First-principles data

Crystal; Space group; Method; Result
TiTa2C3; Immm; TM; "conventional cell volume 128.8 Å³; number of formula units Z 2"
NbIr; P4/mmm; HSE12s; "conventional cell volume 31.09 Å³; number of formula units Z 1; volume per atom 15.55 Å³"
ordered Zr0.75Ti0.25Si; Pm; DFT (r2SCAN); conventional cell volume (8 atoms) 135.9 Å³
RhCuAl2; P4/mmm; MACE-MPA-0 (machine-learned potential); "conventional cell volume 53.21 Å³; number of atoms in the cell 4; volume per atom 13.30 Å³"
EuSrSe2; P4/mmm; SevenNet-0 (machine-learned potential); "conventional cell volume 121.5 Å³; number of formula units Z 1; volume per atom 30.37 Å³"
hexagonal WO3; P6/mmm; DFT-PBE; "conventional cell volume (Z = 3) 184.8 Å³; volume per atom 15.40 Å³"
Tm2CdO2Cl4; P-3m1; r2SCAN+D4; conventional cell volume (Z = 1) 184.7 Å³
MgYAu2Cd2; P-3m1; mBEEF; "conventional cell volume (Z = 1) 126.2 Å³; volume per atom 21.04 Å³"